Simulation summary

## ZrSHCl (#160), neutral native Cl interstitial, supercell size: 28 atoms
vdW-DF-C09 results
remark: doubtful
total magnetic moment per cell: 0.266 μB
largest local magnetic moment (spin contribution): 0.070 μB

## cobalt pyroarsenate (Co$_2$As$_2$O$_7$) (#1), neutral F interstitial, supercell size: 33 atoms
DFT-r2SCAN results
remark: not the ground state
total magnetic moment per cell: 19 μB
largest local magnetic moment (spin contribution): 2.806 μB

## Cs$_2$SeF$_2$Cl$_4$ (#139), Sb substitutional on Se, sublattice concentration 1/4
DFT-r2SCAN results
total magnetic moment per cell: 1 μB
largest local magnetic moment (spin contribution): 0.176 μB

## ScBiSb$_2$Te$_6$ (#8), neutral Sb vacancy defect (site 1 of 2), supercell size: 30 atoms
HLE17 results
remark: doubtful: the moment doesn't fit the electron count, so bands are partly filled on this k-mesh
total magnetic moment per cell: 1.429 μB
largest local magnetic moment (spin contribution): 0.175 μB

## AgBGeO$_4$ (#82), neutral B vacancy defect, supercell size: 28 atoms
vdW-DF2 results
remark: doubtful: the moment doesn't fit the electron count, so bands are partly filled on this k-mesh
total magnetic moment per cell: 1.199 μB
largest local magnetic moment (spin contribution): 0.144 μB

## scheelite-type yttrium orthovanadate, P substitutional on O, sublattice concentration 1/16
DFT (LDA) results
total magnetic moment per cell: 1 μB
largest local magnetic moment (spin contribution): 0.655 μB

## LaYO2Te (I4mm), As substituting for Te, 1 in 5
PBEsol+SOC results
total magnetic moment per cell: 0.914 μB
maximum absolute site-resolved orbital moment m$_{orb}$: 0.028 μB

## Cs$_2$MgI$_4$ (#139), neutral Mg vacancy defect, supercell size: 35 atoms
DFT-HSE06 results
remark: doubtful
total magnetic moment per cell: 2 μB

## osmium tetrachloride (OsCl$_4$) (#65), vanadium substitutional on Os, sublattice concentration 1/6
r²SCAN+rVV10 results
total magnetic moment per cell: 1 μB
largest local magnetic moment (spin contribution): 1.193 μB

## lanthanum yttrium sulfide (LaYS$_3$) (#11), As substitutional on S (5-fold site), sublattice concentration 1/24
DFT-r2SCAN results
total magnetic moment per cell: 1 μB
largest local magnetic moment (spin contribution): 0.477 μB

## Cd$_2$OSe (#122), Ag substitutional on Cd, sublattice concentration 1/16
DFT-HSE06 results
total magnetic moment per cell: 1 μB
largest local magnetic moment (spin contribution): 0.251 μB

## zircon-type ScVO4 (I41/amd), Li substituting for V, 1 in 8
r²SCAN+rVV10 results
total magnetic moment per cell: 4 μB
largest local magnetic moment (spin contribution): 0.799 μB